- Mo3Se4Te2 (space group P3m1, trigonal): CHGNet 0.3.0+D3(BJ) (machine-learned potential) unit cell volume (9 atoms) 193.5 Å³, volume per atom 21.50 Å³